DFT-HSE06 gives SrSnB12 (Fm-3m, no. 225) a calculated smallest direct gap of 0.91 eV, a calculated band gap in the presence of spin-orbit coupling of 0.91 eV and a calculated lowest direct bandgap including spin-orbit interaction of 0.91 eV.

DFT-HSE06 predicts that Hf2RhCu (P4/mmm) has a N(E) within ~0.2 eV of EF of 0.734 states/eV per atom and an average band velocity magnitude at EF of 4.049 10⁵ m/s.